DFT results

Within HSEsol, NaMgGaP2 [P3m1] is found to have a conventional cell volume of 101.8 Å³ and a number of atoms in the cell of 5.